Simulation summary

At the a calculation of effective masses (r2SCAN on HSE06's structure, without spin-orbit coupling) level, orthorhombic Mg2InPN4 (Pmn21) shows a magnitude of the exchange splitting of the conduction band edge of 0.00 eV, a CB to CB+1 separation ΔE at the CBM k-point of 1.52 eV, a minimum VB1–VB2 splitting over states near the VBM of 0.41 eV, a hole effective mass in the lightest direction of 0.84 m0, an effective hole mass mh* along the direction of largest mass of 8.17 m0 and a depth of the highest opposite-spin valence state below the valence band maximum of 0.00 eV.
At the r2SCAN+rVV10 level, Pm-3m RuAl(110) on P63/mcm Ti5Si3(10-10), fit 3 shows a work of separation per unit area of 4.80 J/m2, a smallest cross-interface atomic separation of 2.32 angstrom and a contact potential of 1.15 eV.
According to BEEF-vdW, orthorhombic Ca2Co3NiSi4 (C222) (using the Yb2Co3NiSi4 cell parameters) has an electronic DOS in a window of about ±0.2 eV centered on the Fermi energy of 0.516 states/eV per atom.
According to r2SCAN, orthorhombic ErScS3 (Pnma) has an electron effective mass me* along the c direction of 0.82 m0, an electron effective mass along b of 1.2 m0 and an effective mass of electrons along the crystallographic a axis of 1.9 m0.
At the r2SCAN+rVV10 with HSE06 band edges level, Fm-3m Pd(100) on Cmc21 Bi2GeO5(110) (remark: this method failed a lab check: a barrier's change between two metals on one substrate) shows an Ec − EF at the interface of 1.53 eV and an EF − Ev at the interface of 2.00 eV.
At the r2SCAN+rVV10 level, hexagonal Sr5As3H (P63/mcm) shows an ab-plane hole mass of 0.40 m0 and a c-axis hole effective mass of 0.17 m0.
According to r2SCAN+rVV10, cubic NiMnSb (111) grown on rhombohedral TlBiS2 (0001) has a smallest cross-interface atomic separation of 2.19 angstrom.
At the r2SCAN level, the (100) facet of tetragonal CoBe2Si3 (I4cm) (spin-unpolarized) shows a work function φ of 4.94 eV.